Ag7Ni3 (C2/m) by PBEsol+DMFT -> electronic heat capacity coefficient 43.54 mJ/(mol K²)
orthorhombic TiV3S8 (Immm, #71) by PBEsol+DMFT -> electronic heat capacity coefficient 29.74 mJ/(mol K²)
Co2Se (Cmcm), on the lattice of Co2Te by PBEsol+DMFT -> electronic heat capacity coefficient 18.645 mJ/(mol K²)
Ni3Ge2 (R-3m), (0001) surface, 12.2 Å film by PBEsol+DMFT -> electronic heat capacity coefficient 8.630 mJ/(mol K²)
tetragonal CoPt2 (I4/mmm, #139) by PBEsol+DMFT -> electronic heat capacity coefficient 51.42 mJ/(mol K²)
tetragonal LaCoAs2 (P4/nmm, #129), (100) face, 11.7 Å thick by PBEsol+DMFT -> electronic heat capacity coefficient 9.764 mJ/(mol K²)
orthorhombic Ta2NiPt (Pmm2, #25), under 2 GPa pressure by PBEsol+DMFT -> electronic heat capacity coefficient 10.616 mJ/(mol K²)
tetragonal SrFeRhP2 (I-4m2, #119) by PBEsol+DMFT -> electronic heat capacity coefficient 6.250 mJ/(mol K²)